Q: What does hybrid DFT (HSE06) give for Fr4HfTe4 (I-42m, tetragonal)?
A: The calculated VBM–CBM gap is 3.01 eV.

Task: estimate the DFT (r2SCAN) result for BaPd2Au4 (I4/mmm, tetragonal).
Answer: DOS near E_F (about ±0.2 eV) 0.343 states/eV per atom

Q: What does DFT (r2SCAN) give for the (001) surface of D022 NbPd3 (I4/mmm) (ending in half a plane of Pd over NbPd)?
A: The isotropic surface stress f (tensile positive) is 2.4 N/m.

Q: What does r2SCAN+rVV10 give for LaYTe6 (Amm2, orthorhombic)?
A: The free-carrier plasma energy without interband screening is 5.82 eV, the unscreened plasma energy (minimum over polarisation directions) is 0.61 eV, the lowest plasmon energy ħω_pl is 15.90 eV, the LSPR quality factor −ε′/ε″ (λ = 633 nm) is 0.90 and the α_s (opaque sample) is 42 %.

Task: estimate the DFT (r2SCAN) result for LiPaPd2As2 (P-3m1, trigonal).
Answer: energy spacing of the two uppermost valence bands 0.00 eV

Task: estimate the DFT (r2SCAN) result for a neutral Ba monovacancy in Ba2AgCd (Amm2, orthorhombic).
Answer: net magnetic moment of the vacancy supercell relative to the pristine supercell 0.27 μB

Task: estimate the DFT (r2SCAN) result for PbCl2-type BaBr2.
Answer: calculated direct gap E_g^dir 4.80 eV

Q: What does DFT (r2SCAN) give for Bi12SiO20 (I23, cubic) (remark: signs depend on the cell's orientation)?
A: The electro-optic coefficient r41 is -2.21 pm/V.